According to HSE, ZnInGeAs3 (Cm) has a computed smallest direct band-gap energy Eg,dir of 0.31 eV, a computed band gap in the presence of spin-orbit coupling of 0.24 eV and a computed Eg^dir (with SOC) of 0.24 eV. At the HSE06 + SOC level, CB electrons in PtSeO3 (P21/m) shows a Seebeck coefficient (1e+18 cm⁻³ doping, 300 K) of -624 μV/K, a Seebeck coefficient (1e+19 cm⁻³ doping, 300 K) of -426 μV/K, a Seebeck coefficient (1e+20 cm⁻³ doping, 300 K) of -232 μV/K and a Seebeck coefficient (1e+21 cm⁻³ doping, 300 K) of -75 μV/K. According to r²SCAN+rVV10, NaB3H8 (sodium octahydrotriborate) (Pmmn) has an electron effective mass m* (in-plane) of 0.61 m₀, an electron density-of-states effective mass of 0.74 m₀, an effective density of states in the conduction band at 300 K of 1.6e+19 cm⁻³, a splitting between the lowest and second-lowest conduction bands of 1.64 eV, an effective mass of a hole (m*h) of 2.1 m₀ and an in-plane hole effective mass of 2.7 m₀. According to r²SCAN, Pa4NpO10 (R-3m) has a Np atomic magnetic moment μ(Np) of 3.34 Bohr magnetons. According to BEEF-vdW, MoIr7 (Fm-3m) has a Poisson's ratio from the Hill-averaged bulk and shear moduli of 0.234, an aggregate compressional wave velocity VP of 5.439 km s⁻¹, a S-wave velocity of the polycrystalline material of 3.204 km s⁻¹ and a θD^el of 431.4 K. According to r²SCAN+U+rVV10, MnH10C8O12 (P-1) has a mean atoms-in-molecules (AIM) charge on Mn of 1.64 e, a mean atoms-in-molecules (AIM) charge on H of 0.65 e, a mean atoms-in-molecules (AIM) charge on C of 0.88 e and a mean atoms-in-molecules (AIM) charge on O of -1.27 e. At the HSE level, the (001) surface of EuAl3(BO3)4 (C2) (ending in O over O and Al, from the bulk band edges) shows a surface ionization energy of 9.19 eV. At the HSE level, ordered KZr0.5Ti0.5O3 (Cm) (+0.8% uniaxial strain along [100]) shows a computed energy band gap of 3.84 eV. At the r²SCAN + SOC level, Ti2VCo (Fm-3m) shows an orbital moment of Ti for a-axis magnetisation of -0.003 Bohr magnetons, an orbital moment of V for a-axis magnetisation of -0.017 Bohr magnetons and an orbital moment of Co for a-axis magnetisation of 0.028 Bohr magnetons. At the r²SCAN + SOC level, positive charge carriers (holes) in AgAlGeTe4 (I-4) (remark: The undoped crystal's own electrons and holes change the coefficient by 10 μV/K or more up to 10¹⁸ per cm³ at 600 K and up to 10¹⁹ at 900 K, and the second set's often at heavier doping and lower temperature too. Those values hang on the gap, and on giving electrons and holes the same relaxation time. r2SCAN usually makes a gap too narrow. HSE06 gives these bands a gap of 0.88 eV) shows a peak thermoelectric power factor per relaxation time at 300 K for a thermopower magnitude of 100 μV/K or more of 3.4 ×10¹⁰ W/(m K² s) and a peak thermoelectric power factor per relaxation time at 600 K for a thermopower magnitude of 100 μV/K or more of 24 ×10¹⁰ W/(m K² s). According to r²SCAN+rVV10, Sr3In2As4 (Pnnm) (at 600 K) has a force from third-order IFCs as % of that from second-order IFCs at classical thermal displacements of 28, a 4ph percentage of the scattering rate of heat-carrying modes of 15 and a tunnelling contribution as a percentage of thermal conductivity of 17. According to r²SCAN, Rb2HoYO4 (P-3m1) has an electron effective mass in the ab plane of 0.61 m₀ and an effective mass of electrons along the crystallographic c axis of 0.68 m₀. According to r²SCAN, SrMgRh2Ge2 (P4mm) has an E_f of -0.66 eV atom⁻¹. At the r²SCAN level, Ba2RhO3F (P4/nmm) shows a Ba RMS displacement per axis at 298 K of 0.084 Å, a Rh RMS displacement per axis at 298 K of 0.067 Å, an O RMS displacement per axis at 298 K of 0.096 Å and a F RMS displacement per axis at 298 K of 0.131 Å. At the r²SCAN level, the Be–Zn exchange defect in BeZnGe2As4 (I-4) (charge: 0) shows a defect formation energy E_form of a closely spaced antisite pair of 0.01 eV. At the HISS level, SrAlSi2 (P-3m1) shows a computed energy band gap of 0.00 eV.